First-principles data

r²SCAN+U run on Na4NiRhO6 [C2] finished: electron DOS mass m_de = 4.6 m_e, N_c at 300 K = 2.5e+20 per cm³, energy difference from the first conduction band to the next with the same spin = 0.19 eV, energy separation to the opposite-spin conduction band minimum = 2.11 eV, effective mass of holes = 5.8 m_e, DOS effective mass m*_DOS (holes) = 6.9 m_e
GGA-PBEsol run on In2Al3Sb5 [I-4m2] finished: lowest zone-centre optic mode frequency (negative when imaginary) = 36.27 cm^-1
GGA-PBEsol run on fluorite-type ErH2, +2% biaxial strain parallel to (110) finished: mass density = 7.998 g/cc, average distance from each atom to its closest neighbor = 2.243 Å, shortest H–X distance (X in the first shell) = 2.243 Å, longest H bond length in the first coordination shell = 2.261 Å, relative change in the (110) interplanar spacing = -0.867 % [experiment: unstrained ErH2 (fluorite, Fm-3m): density 8.36 g/cm³]
r²SCAN + SOC run on wurtzite ZnSe, free carriers (electrons) finished: Seebeck coefficient α for a doping density of 1e+18/cm³ at 600 K = -325 μV/K, Seebeck coefficient α for a doping density of 1e+19/cm³ at 600 K = -147 μV/K, Seebeck coefficient α for a doping density of 1e+20/cm³ at 600 K = -44 μV/K
r²SCAN run on Ca2Pt3AgZn4 [P-4m2] finished: CIE 1976 lightness = 84, a* = -3, CIELAB yellow-blue coordinate b* = 8, chroma C* = 9
r²SCAN run on AuSbOSe [P21] finished: energy above hull (E_hull) = 104 meV/atom, atomisation energy per atom = 3.41 eV atom⁻¹, mass density = 6.69 g/cc, heat of formation with spin-orbit effects included = -0.554 eV atom⁻¹
r²SCAN run on Ba7Sn3O2(110) surface [Cmmm] finished: surface energy γ = 0.4 J/m²
r²SCAN+rVV10 run on C22H16N2O2 [P-1] finished: pressure coefficient of the band gap dE_g/dP = -85.0 meV/GPa, calculated slope of E_g versus the natural logarithm of volume = 1.31 eV, calculated direct-gap volume deformation potential a_V = 1.02 eV, incompressibility K = 15.4 GPa
GGA-PBEsol run on La5Co2Te [Fmmm], point defect Ni_Co, 1 in every 8 substituted finished: density of states within about 0.4 eV of the Fermi energy = 1.059 states/eV per atom
r²SCAN run on LaNi2Si2 [I4/mmm] finished: root-mean-square Fermi velocity = 0.48 ×10⁶ m/s, electron–phonon coupling-weighted log-average phonon energy ħω_log = 16 meV, root-mean-square phonon energy ħω_2 weighted by electron–phonon coupling = 20 meV, product λ⟨ω²⟩ of electron-phonon coupling strength and mean-square phonon energy = 190 meV², λ-weighted median phonon energy = 14 meV, maximum phonon energy = 42 meV
r²SCAN run on Zr2TaNbGe2 [Immm] finished: ρ (I ∥ a) at 300 K = 15 μΩ-cm, ρ (I ∥ b) at 300 K = 15 μΩ-cm, c-axis resistivity at 300 K = 27 μΩ-cm
GGA-PBEsol run on Ta2Ni5Pd5 [Pmmm], uniaxially strained by -1% along [010] finished: calculated band-gap energy = 0.0 eV
r²SCAN run on YScAu2Si2 [P3m1], lattice fixed to that of YScAu2Ge2 finished: average distance from each atom to its closest neighbor = 2.698 Å, mean distance between the Si site and its first-shell neighbors = 2.873 Å
r²SCAN+rVV10 run on C16H17ClO2Sn(010) surface [Cc], terminated by H over H (out of HC), C2Cl (out of HC4Cl), H (out of H2C), C (out of HC2), HC, HC, HC (out of HC2), HC (out of H2C), O, H, HC2 (out of HC4Cl), H3C, C (out of HC), H and Sn, from the bulk band edges finished: surface electron affinity χ = 1.8 eV
r²SCAN+U run on ScMoO4 [Pbcn] finished: mass density = 4.92 g/cc, decomposition energy (negative if stable) = 37 meV/atom
r²SCAN+rVV10 run on Mg3HgS4(101) surface [I-42m] finished: surface energy γ = 0.8 J/m²
r²SCAN run on BiPdSbO6 [P312] finished: average on-site force constant of Bi = 128 N/m, average on-site force constant of Pd = 617 N/m, average on-site force constant of Sb = 542 N/m, average on-site force constant of O = 209 N/m
r²SCAN + SOC run on Sc2Te3 [P21/m] (remark: The undoped crystal's own electrons and holes change the coefficient by 10 μV/K or more up to 10¹⁸ per cm³ at 300 K, up to 10¹⁹ at 600 K and up to 10²⁰ at 900 K, and the second set's often at heavier doping and lower temperature too. Those values hang on the gap, and on giving electrons and holes the same relaxation time. r2SCAN usually makes a gap too narrow. HSE06 gives these bands a gap of 0.56 eV) finished: largest principal value of the undoped σ/τ tensor at 300 K = 0.042 ×10¹⁸ per Ω m s, largest principal value of the undoped σ/τ tensor at 600 K = 0.92 ×10¹⁸ per Ω m s, largest principal value of the undoped σ/τ tensor at 900 K = 3.4 ×10¹⁸ per Ω m s, σ_2/τ (undoped, 300 K) = 0.035 ×10¹⁸ per Ω m s, σ_2/τ (undoped, 600 K) = 0.87 ×10¹⁸ per Ω m s, σ_2/τ (undoped, 900 K) = 3.2 ×10¹⁸ per Ω m s
SevenNet-l3i5 (machine-learned potential) run on CoCu5Al4 [P3m1] finished: B_0 = 133 GPa
HSE run on FeAmTeO6 [P-31c] finished: calculated minimum vertical gap between the valence and conduction bands = 2.78 eV
r²SCAN run on ThRuHg [Cmcm] finished: bare plasma frequency ω_pl = 3.47 eV, rms electron group velocity at E_F = 4.77 ×10⁵ m/s, interconnect figure of merit ρλ = 21.0 ×10⁻¹⁶ Ω m², smallest principal plasma frequency = 2.50 eV, ħω_p (max) = 4.04 eV, resistivity scaling figure of merit ρλ for the best axis = 16.6 ×10⁻¹⁶ Ω m²
PET-OMat-S (machine-learned potential) run on HfCuPb [P63/mmc] finished: E_f = 0.1 eV atom⁻¹
r²SCAN run on LiAgGeF6 [P-31c] finished: mean net atomic charge of Li from Bader analysis = 0.92 e, mean net atomic charge of Ag from Bader analysis = 0.85 e, mean net atomic charge of Ge from Bader analysis = 2.79 e, mean net atomic charge of F from Bader analysis = -0.76 e
r²SCAN+rVV10 run on MgPb2S3 [Immm] finished: atomic volume = 23 Å³ per atom
r²SCAN run on Mg5ZnSn6Sb12 [P1] finished: mass density = 4.77 g/cc, decomposition energy (negative if stable) = 8 meV/atom, atomisation energy per atom = 2.70 eV atom⁻¹
r²SCAN run on Sr3Ga2N4 [Pnna], at 600 K finished: 50% quantile of the κ_L-weighted phonon frequency distribution for a 100 nm grain size = 58 cm^-1, 90% quantile of the κ_L-weighted phonon frequency distribution for a 100 nm grain size = 273 cm^-1
r²SCAN+rVV10 with HSE06 band edges run on film of gallium arsenide (111)B on aluminum arsenide (111)A, coincidence cell 3 (remark: not checked against measurements) finished: VBM of the film relative to the substrate = 0.68 eV [experiment: the interface of GaAs with AlAs: valence band offset 0.55 eV (in size)]
r²SCAN+rVV10 run on Li2ZrBr6 [P-31m] finished: net magnetic moment μ = 0.0 μ_B/atom
r²SCAN+rVV10 run on TaNbS6 [P-1] finished: modulus of rigidity (G) = 29 GPa, Young's modulus = 73 GPa
r²SCAN run on Ni6Pd2N [Fm-3m] finished: D(E_F) = 1.21 per eV per atom
mTASK run on ScY2N3 [Immm] (remark: doubtful) finished: electron band mass = 0.26 m_e
r²SCAN run on CsAsF6 [R-3m] finished: lowest zone-centre optic mode frequency (negative when imaginary) = 45.98 cm^-1